{"compound": "orthorhombic Hg2ZnO3", "space_group": "Cmc21, orthorhombic", "method": "r2SCAN+SOC", "remark": "The undoped crystal's own electrons and holes change the coefficient by 10 μV/K or more up to 10²⁰ per cm³ at 300 K, up to 10²⁰ at 600 K and up to 10²¹ at 900 K, and the second set's often at heavier doping and lower temperature too. Those values, of which some even have their sign reversed, hang on the gap, and on giving electrons and holes the same relaxation time. r2SCAN usually makes a gap too narrow. HSE06 gives these bands a gap of 0.08 eV", "undoped Seebeck coefficient with scattering by density of states (300 K) [μV/K]": -96, "undoped Seebeck coefficient with scattering by density of states (600 K) [μV/K]": -139, "undoped Seebeck coefficient with scattering by density of states (900 K) [μV/K]": -127}
{"compound": "tetragonal Pd5Zn2Al", "space_group": "I4/mmm, tetragonal", "method": "r²SCAN", "energy of formation [eV per atom]": -0.61}
{"compound": "orthorhombic Ni6RuGa", "space_group": "Fmmm, orthorhombic", "method": "r2SCAN+SOC", "spin magnetisation [T]": 0.58}
{"compound": "tetragonal Ti4NbBi4", "space_group": "I4/m, tetragonal", "method": "GGA-PBEsol", "volume [Å³ per atom]": 22.2}
{"compound": "cubic ErSb (100) on a pyrochlore-type La2Zr2O7 (110) substrate", "method": "r2SCAN+rVV10", "remark": "this method failed a lab check: work of separation", "work of separation [J/m²]": 0.74}
{"compound": "monoclinic KAgMgS2", "space_group": "P2/c, monoclinic", "method": "r2SCAN+rVV10", "mean electron mass [electron masses]": 0.49}
{"compound": "orthorhombic SrAl", "space_group": "Cmcm, orthorhombic", "method": "r2SCAN+D3(BJ)", "density of states within about 0.2 eV of the Fermi level [states/eV per atom]": 0.823, "mean Fermi velocity [10⁵ m/s]": 3.456}
{"compound": "trigonal SrMgBe2H8", "space_group": "P-3, trigonal", "method": "r²SCAN", "field gradient Vzz (Sr) [×10²¹ V/m²]": 0.84, "field gradient's asymmetry (Sr)": 0.00, "quadrupole coupling size (Sr) [MHz]": 6.18, "highest NQR line (Sr) [MHz]": 1.03, "field gradient Vzz (Mg) [×10²¹ V/m²]": -0.92, "field gradient's asymmetry (Mg)": 0.00}
{"compound": "cubic HfC (100) on an orthorhombic antiperovskite Ba3GeO (010) substrate", "method": "r2SCAN+rVV10", "remark": "this method failed a lab check: work of separation", "work of separation [J/m²]": 1.07}
{"compound": "Ca3Zn3Al", "space_group": "Cmcm", "method": "r²SCAN", "highest phonon energy [meV]": 36}
{"compound": "Pt on a GaP (110) substrate", "method": "r2SCAN with HSE06 band edges", "remark": "this method failed a lab check: a barrier's change between two contacts on one III–V crystal; this method failed a lab check: a barrier's change between two nitrides or other such compounds on Si or Ge", "electron barrier [eV]": 1.42, "hole barrier [eV]": 0.812, "measured": "Pt on GaP: Schottky barrier for electrons = 1.45 eV (300 K, n-type, highest reported value), Schottky barrier for holes = 0.84 eV ((110) face, laterally homogeneous, image-force corrected, I/V)"}
{"compound": "F-43m CuBr(110) on I-42d ZnSnAs2(110)", "method": "r2SCAN+rVV10", "remark": "not checked against measurements", "valence offset (film less substrate) [eV]": 0.16, "conduction offset (film less substrate) [eV]": 0.75}
{"compound": "tetragonal Mg4LaAg", "space_group": "P4/mmm, tetragonal", "method": "r²SCAN", "energy of formation [eV per atom]": -0.11}
{"compound": "orthorhombic Cu2SnTeSe2", "space_group": "Cmc21, orthorhombic", "method": "HSE06+D3", "highest vibration at Γ, without the longitudinal shift, in HSE06 [cm⁻¹]": 259, "share of the strongest infrared line in the strength of all, in HSE06 [%]": 25, "strength of the strongest infrared line in HSE06 [km/mol per formula unit]": 129, "strength per volume of all the infrared lines in HSE06 [km/mol per Å³]": 3.64, "frequency of the strongest infrared line in HSE06 [cm⁻¹]": 180}
{"compound": "cubic PO2", "space_group": "Im-3, cubic", "method": "r2SCAN+D3(BJ)", "lowest optical phonon at the zone centre (negative if imaginary) [cm⁻¹]": 66.72}
{"compound": "1L BiOBr on a CoSi2 (111) electrode", "method": "r2SCAN+rVV10 with HSE06 band edges", "remark": "this method failed a lab check: a barrier's change between two contacts, against spectra", "hole barrier [eV]": 3.064}